Simulation summary

When a W_i center in rhombohedral ScWN3 (space group R3c, rhombohedral) is calculated with HSE (remark: further charges may be stable), the transition level above valence band (+6/+4) is 1.66 eV, the transition level below conduction band (+6/+4) is 0.78 eV, the transition level above valence band (+4/+3) is 2.40 eV, the transition level below conduction band (+4/+3) is 0.04 eV, the transition level above valence band (+3/+2) is 2.42 eV and the transition level below conduction band (+3/+2) is 0.02 eV.
When a S_Cl center in hexagonal Ca(OH)Cl (space group P63mc, hexagonal) is calculated with r²SCAN with HSE06 band edges (remark: further charges may be stable), the transition level above valence band (+1/0) is 1.97 eV, the transition level below conduction band (+1/0) is 4.92 eV, the transition level above valence band (0/-1) is 2.65 eV and the transition level below conduction band (0/-1) is 4.25 eV.
When a S_O center in In0.1429Ga0.1429Zn0.1429O0.5714 glass (site-averaged) is calculated with HSE (remark: this method failed its lab check; a learned potential made the glass), the transition level above valence band (+2/+1) is 2.37 eV, the transition level below conduction band (+2/+1) is 0.32 eV, the transition level above valence band (+1/0) is 0.74 eV, the transition level below conduction band (+1/0) is 1.95 eV, the transition level above valence band (+2/0) is 1.55 eV and the transition level below conduction band (+2/0) is 1.14 eV.
When a Si_N center in γ-Si3N4 is calculated with r²SCAN with HSE06 band edges, the transition level above valence band (0/-1) is 3.66 eV and the transition level below conduction band (0/-1) is 1.09 eV.
We ran HSE on a V_S center in monoclinic AgAlSeS (space group Cc, monoclinic) and found that its transition level above valence band (+2/0) is 0.90 eV, its transition level below conduction band (+2/0) is 1.78 eV, its transition level above valence band (0/-1) is 2.34 eV and its transition level below conduction band (0/-1) is 0.34 eV.
We ran r²SCAN+rVV10 with HSE06 band edges on a Te_i center in cubic ordered ZnTe0.25Se0.75 (space group P-43m, cubic) and found that its transition level above valence band (+2/+1) is 0.28 eV, its transition level below conduction band (+2/+1) is 1.85 eV, its transition level above valence band (+1/0) is 0.47 eV and its transition level below conduction band (+1/0) is 1.66 eV.
When Sm on Sr's site in Sr3AlP3 (space group Cmce) (site 8f at 0 0.17 0.15) is calculated with r²SCAN+rVV10 with HSE06 band edges (remark: 4f levels left out), the transition level above valence band (+1/0) is 1.76 eV and the transition level below conduction band (+1/0) is 0.03 eV.
When a vacancy of O next to a vacancy of O in α-Al2O3 (space group R-3c) is calculated with r²SCAN (remark: v_O–v_O(-4) may not be converged; the host may rearrange around v_O–v_O(-4)), the transition level above valence band (-2/-4) is 7.33 eV.
We ran r²SCAN+rVV10 with HSE06 band edges on Nd replacing Pd in Pd(IO3)2 (space group Pbca) (remark: further charges may be stable; 4f levels left out) and found that its transition level above valence band (+1/0) is 2.05 eV and its transition level below conduction band (+1/0) is 0.80 eV.
When Sn on Te's site in γ-TeO2 (space group P212121) is calculated with HSE (remark: further charges may be stable), the transition level above valence band (0/-2) is 2.29 eV and the transition level below conduction band (0/-2) is 1.95 eV.
When an O_i center in PbSb2O6-type CaSb2O6 is calculated with HSE, the transition level above valence band (+2/+1) is 0.67 eV, the transition level below conduction band (+2/+1) is 4.11 eV, the transition level above valence band (+1/0) is 1.67 eV, the transition level below conduction band (+1/0) is 3.11 eV, the transition level above valence band (0/-2) is 4.01 eV and the transition level below conduction band (0/-2) is 0.77 eV.
When a native vanadium interstitial in sulvanite (Cu3VS4) is calculated with r²SCAN with HSE06 band edges, the transition level above valence band (+2/+1) is 0.57 eV and the transition level below conduction band (+2/+1) is 1.47 eV.
When a N_Se center in orthorhombic LiMg2InSe4 (space group Pmn21, orthorhombic) (position 2a, x/a = 0, y/b = 0.83, z/c = 0.12) is calculated with DD-RSH-CAM, the transition level above valence band (+3/+2) is 0.59 eV, the transition level below conduction band (+3/+2) is 3.32 eV, the transition level above valence band (0/-1) is 1.72 eV and the transition level below conduction band (0/-1) is 2.19 eV.
We ran r²SCAN with HSE06 band edges on a V_N center in monoclinic Y5ScN6 (space group C2/m, monoclinic) (Wyckoff 8j, x = 0.24, y = 0.34, z = 0.75) (remark: further charges may be stable; Its formation energy is below zero at every Fermi level, so either the crystal takes up this defect in bulk, or a competing phase that would limit it isn't listed) and found that its transition level above valence band (+3/+2) is 0.39 eV and its transition level below conduction band (+3/+2) is 0.68 eV.
When a V_W center in rhombohedral Ba3W2O9 (space group R-3c, rhombohedral) is calculated with HSE (remark: further charges may be stable), the transition level above valence band (-2/-4) is 3.41 eV, the transition level below conduction band (-2/-4) is 1.60 eV, the transition level above valence band (-4/-6) is 3.64 eV and the transition level below conduction band (-4/-6) is 1.37 eV.
When a Mo_i center in monoclinic Y2Mo4O15 (space group P21/c, monoclinic) is calculated with HSE (remark: further charges may be stable), the transition level above valence band (+3/+2) is 3.44 eV, the transition level below conduction band (+3/+2) is 1.36 eV, the transition level above valence band (+2/+1) is 4.21 eV and the transition level below conduction band (+2/+1) is 0.59 eV.
We ran r²SCAN+rVV10 with HSE06 band edges on a Tm_W center in tungstenite (WS2) (space group P63/mmc, hexagonal) (remark: further charges may be stable; 4f levels left out) and found that its transition level above valence band (0/-1) is 0.22 eV and its transition level below conduction band (0/-1) is 1.44 eV.
We ran r²SCAN+rVV10 with HSE06 band edges on a F_Te center in rock salt BaTe (space group Fm-3m, cubic) and found that its transition level above valence band (+1/0) is 2.26 eV and its transition level below conduction band (+1/0) is 0.04 eV.
We ran r²SCAN with HSE06 band edges on a C_N center in 4H-AlN (space group P63mc, hexagonal) (position 2a, x/a = 0, y/b = 0, z/c = 0.31) and found that its transition level above valence band (0/-1) is 1.97 eV and its transition level below conduction band (0/-1) is 3.34 eV.
When the Ca_Zr-Nb_Zr associate in m-ZrO2 is calculated with HSE (remark: the host may rearrange around Ca_Zr–Nb_Zr(+1)), the transition level above valence band (+1/-1) is 1.08 eV and the transition level below conduction band (+1/-1) is 4.13 eV.
We ran r²SCAN with HSE06 band edges on La on Ba's site in Ba3In2O6 (space group I4/mmm) (site 2a at 0 0 0) (remark: further charges may be stable; Its formation energy is below zero at every Fermi level, so either the crystal takes up this defect in bulk, or a competing phase that would limit it isn't listed) and found that its transition level above valence band (+1/0) is 2.09 eV and its transition level below conduction band (+1/0) is 0.01 eV.
When Hf on La's site in La2(SeO3)3 (space group Pnma) is calculated with r²SCAN with HSE06 band edges, the transition level above valence band (+1/-1) is 2.94 eV, the transition level below conduction band (+1/-1) is 2.12 eV, the transition level above valence band (-1/-3) is 3.84 eV and the transition level below conduction band (-1/-3) is 1.22 eV.
When a C_i center in cubic Dy2O3 (space group Ia-3, cubic) is calculated with DD-RSH-CAM (remark: further charges may be stable; 4f levels left out), the transition level above valence band (-1/-2) is 5.55 eV and the transition level below conduction band (-1/-2) is 1.36 eV.
We ran DD-RSH-CAM on a V_Ag center in tetragonal ordered AgGa0.5Al0.5S2 (space group I-4, tetragonal) (multiplicity 2, Wyckoff letter c, fractional position 0, 0.5, 0.25) (remark: further charges may be stable) and found that its transition level above valence band (+1/-1) is 0.44 eV and its transition level below conduction band (+1/-1) is 2.89 eV.
When a V_O center in orthorhombic Lu3AlO6 (space group Cmc21, orthorhombic) (at (0.16, 0.02, 0.27) on the 8b Wyckoff position) is calculated with HSE (remark: further charges may be stable), the transition level above valence band (+2/+1) is 3.34 eV, the transition level below conduction band (+2/+1) is 2.45 eV, the transition level above valence band (+1/0) is 4.17 eV and the transition level below conduction band (+1/0) is 1.62 eV.
We ran HSE on Cr on Sb's site in Bi3SbO7 (space group P-1) (site 1a at 0 0 0) and found that its transition level above valence band (+1/0) is 0.25 eV, its transition level below conduction band (+1/0) is 3.28 eV, its transition level above valence band (0/-1) is 0.88 eV, its transition level below conduction band (0/-1) is 2.65 eV, its transition level above valence band (-1/-2) is 1.31 eV and its transition level below conduction band (-1/-2) is 2.22 eV.
When a K_Ba center in orthorhombic BaSi2O5 is calculated with r²SCAN with HSE06 band edges (remark: further charges may be stable), the transition level above valence band (0/-1) is 1.82 eV and the transition level below conduction band (0/-1) is 4.78 eV.
We ran r²SCAN with HSE06 band edges on a Li_Be center in tetragonal BeZnGe2As4 (space group I-42m, tetragonal) and found that its transition level above valence band (0/-1) is 0.02 eV and its transition level below conduction band (0/-1) is 0.44 eV.
When a V_As center in chalcopyrite MgSnAs2 is calculated with r²SCAN+rVV10 with HSE06 band edges, the transition level above valence band (+1/0) is 0.50 eV, the transition level below conduction band (+1/0) is 0.80 eV, the transition level above valence band (0/-1) is 0.77 eV and the transition level below conduction band (0/-1) is 0.52 eV.
We ran r²SCAN+rVV10 with HSE06 band edges on N on S's site in W2SeS3 (space group Pm) (site 1b at 0.33 0.5 0.24) and found that its transition level above valence band (0/-1) is 0.09 eV and its transition level below conduction band (0/-1) is 1.44 eV.
When a Mg_La center in tetragonal LaCuOS (space group P4/nmm, tetragonal) is calculated with r²SCAN with HSE06 band edges, the transition level above valence band (0/-1) is 0.04 eV and the transition level below conduction band (0/-1) is 2.85 eV.
We ran r²SCAN with HSE06 band edges on an O_i center in monoclinic Sr2GeO4 (space group P21/c, monoclinic) and found that its transition level above valence band (-1/-2) is 2.71 eV and its transition level below conduction band (-1/-2) is 2.81 eV.